DFT results

| compound | space group | method | clamped-ion permittivity ε∞ computed with the r2SCAN functional |
|---|---|---|---|
| Mg₂InAsN₄ | Pmn2₁ | r2SCAN | 5.00 |
| Cs3SbO4 | Pmmn | r2SCAN | 2.91 |
| KU2P3O14 | Pbcn | r2SCAN | 2.79 |
| LiVF₆ | R-3 | r2SCAN | 2.51 |
| Cs₂NaAcH₆ | Fm-3m | r2SCAN | 3.22 |
| Sc₄Ga₂O₉ | P2₁/c | r2SCAN | 4.10 |